1. KBa2BiO5 (Immm, orthorhombic), (010) biaxial strain, ε = -1%: SG4 (remark: doubtful) hole mass (harmonic mean over directions) 1.781 m_e
2. Ba3ZrTi2O9 (Pmm2, orthorhombic), biaxially strained by +3% in the (010) plane, cell otherwise fixed: PBEsol (remark: doubtful) hole mass (harmonic mean over directions) 1.382 m_e